| Crystal | Space group | Method | Remark | Result |
|---|---|---|---|---|
| Bi2SiS5 | P-1 | r2SCAN+rVV10 | - | unit cell volume (64 atoms) 1660 Å³ |
| Li4TlInBi2 | P4/mmm | r²SCAN | - | unit cell volume 179.9 Å³; number of atoms in the cell 8 |
| Y2Re4SnGeC2 | Amm2 | PET-OMat-S (machine-learned potential) | - | unit cell volume 344.7 Å³; number of atoms in the cell 20 |
| ScZrSn | I4mm | GGA-PBEsol | - | unit cell volume (6 atoms) 130.0 Å³ |
| CaCr2Te4 | Imma | r²SCAN | - | unit cell volume 799.7 Å³; number of atoms in the cell 28; volume per atom 28.56 Å³ |
| Mg2SeTe | R3m | r2SCAN+D3(BJ) | - | unit cell volume (hexagonal axes) 352.4 Å³; number of formula units Z 3 |
| wurtzite-stannite copper zinc silicon sulfide | - | r2SCAN+rVV10 | - | unit cell volume 283.4 Å³; number of atoms in the cell 16 |
| full-Heusler Rh2MnSn | - | PBE0 | - | unit cell volume 245.1 Å³; number of atoms in the cell 16 |
| ZrTiSnS6 | P3m1 | r2SCAN+D3(BJ) | - | unit cell volume (9 atoms) 194.7 Å³ |
| Cs2TeICl5 | I4mm | PET-MAD-S 1.6 (machine-learned potential) | - | unit cell volume 637.8 Å³; number of atoms in the cell 18; volume per atom 35.43 Å³ |
| In4BAs5 | R3m | GGA-PBEsol | - | unit cell volume (hexagonal axes, 30 atoms) 759.0 Å³ |
| NaAlSe2 | I-42d | PET-OMAD-S (machine-learned potential) | - | unit cell volume 413.0 Å³; number of formula units Z 4; volume per atom 25.81 Å³ |
| hcp yttrium | P63/mmc | r²SCAN | - | unit cell volume 67.06 Å³; number of atoms in the cell 2 |
| CsInBr2 | R-3m | mBEEF | - | unit cell volume (hexagonal axes) 531.1 Å³; number of atoms in the cell 12 |
| Al2GaSb3 | I-4m2 | GGA-PBE | - | unit cell volume (12 atoms) 362.1 Å³ |
| GdOsH6 | P2/c | r²SCAN | - | unit cell volume 136.0 Å³; number of atoms in the cell 16 |
| Hf3NbC2N2 | P4/mmm | PET-OMat-S (machine-learned potential) | - | unit cell volume (Z = 1) 94.88 Å³ |
| TiW3N4 | P-6m2 | LDA | - | unit cell volume (8 atoms) 77.81 Å³; volume per atom 9.726 Å³ |
| Lu3GaZr2F20 | P1 | r²SCAN | - | unit cell volume (Z = 1) 385.3 Å³; volume per atom 14.82 Å³ |
| RbH2PO3Te | Cm | MACE-MPA-0 (machine-learned potential) | - | unit cell volume (16 atoms) 305.1 Å³ |
| Rb2CrTe3O12 | R-3m | r²SCAN | - | unit cell volume (hexagonal axes) 760.9 Å³; number of formula units Z 3; volume per atom 14.09 Å³ |
| In2Ga5As7 | R3m | HSE | - | unit cell volume (hexagonal axes, 42 atoms) 1029 Å³ |
| PbMn2N3 | Cmcm | GGA-PBEsol | - | unit cell volume 321.3 Å³; number of atoms in the cell 24; volume per atom 13.39 Å³ |
| VNb2WSe8 | Pmm2 | r2SCAN+D3(BJ) | - | unit cell volume (12 atoms) 257.1 Å³ |
| CaPt2GaSi | I4mm | GGA-PBEsol | - | unit cell volume (10 atoms) 175.2 Å³; volume per atom 17.52 Å³ |
| TaAlF5 | C2/m | GGA-PBEsol | doubtful: it relaxed to a cell whose proportions differ from the given one's by over 8% | unit cell volume 169.9 Å³; number of atoms in the cell 14 |
| Y3RhCu2 | P4/mmm | r²SCAN | - | unit cell volume 123.2 Å³; number of formula units Z 1; volume per atom 20.54 Å³ |
| elpasolite cesium sodium lanthanum chloride | Fm-3m | r²SCAN | - | unit cell volume (40 atoms) 1335 Å³; volume per atom 33.37 Å³ |
| Hf2C | P-3m1 | HSE | - | unit cell volume 49.68 Å³; number of atoms in the cell 3 |
| Co4Al3Ge | Pmmm | GGA-PBEsol | - | unit cell volume (Z = 1) 90.90 Å³; volume per atom 11.36 Å³ |
| In4Ga3As7 | R3m | GGA-PBEsol | - | unit cell volume (hexagonal axes) 1084 Å³; number of atoms in the cell 42 |
| AgIn3P2Se2 | P-4m2 | GGA-PBEsol | - | unit cell volume 210.8 Å³; number of formula units Z 1 |